{"formula": "Cd3AsIBr2", "sg": "#6", "xc": "r2SCAN+rVV10", "arsenic electric field gradient (V_zz) [×10²¹ V/m²]": -2.99, "quadrupole asymmetry parameter for arsenic": 0.44, "As quadrupolar coupling magnitude [MHz]": 22.5, "highest NQR transition frequency for As [MHz]": 11.6, "iodine electric field gradient (V_zz) [×10²¹ V/m²]": -41.9, "quadrupole asymmetry parameter for iodine": 0.12}